Simulation summary

With revPBE, we obtain for B1 CTa a conventional cell volume (Z = 4) of 90.55 Å³. With GGA-PBEsol, we obtain for orthorhombic NiPt4RuSi4 (space group #38) a conventional cell volume of 281.9 Å³ and a number of formula units Z of 2. Calculations on hexagonal F3PdTl (space group #194) with r²SCAN yield a volume of the unit cell (Z = 4) of 332.8 Å³. Calculations on tetragonal Ba2CeNbO6 (space group #123) with SevenNet-l3i5 (machine-learned potential) yield a cell volume (Z = 1) of 162.6 Å³ and a volume per atom of 16.26 Å³. With DFT-LDA, we obtain for Ga4S4TeSe (space group Imm2) a unit cell volume (20 atoms) of 478.5 Å³ and a volume per atom of 23.92 Å³. With HSE, we obtain for cubic FeGeNi2 (space group #225) a unit cell volume of 188.4 Å³ and a number of atoms in the cell of 16. Calculations on rhombohedral AsTe3Tl3 (space group #160) with r²SCAN yield a cell volume (hexagonal axes) of 731.5 Å³ and a number of atoms in the cell of 21. With GGA-PBEsol, we obtain for Cs2Mg2PAs (space group P4mm) a unit cell volume of 175.0 Å³ and a number of formula units Z of 1.